Calculated properties

compound  space group  functional  magnetic moment [μ_B/atom]
V$_{6}$MoFe  Cmmm  r²SCAN  0.02
LiCu2BP2O8(OH)2  P212121  r²SCAN+U  0.00
NiNb$_{2}$O$_{6}$  P321  r²SCAN+U  0.00
Sr$_{3}$P$_{3}$N$_{7}$  P2/c  r²SCAN  0.00
Zr$_{6}$Ti$_{4}$Al$_{3}$Sb$_{3}$  P$\bar{6}$2m  r²SCAN  0.00
IrZnGa  Fdd2  r²SCAN  0.00
Ba$_{2}$Co$_{2}$As$_{2}$N  P$\bar{1}$  r²SCAN  0.00
AgPd$_{7}$S$_{8}$  P2/m  r²SCAN  0.00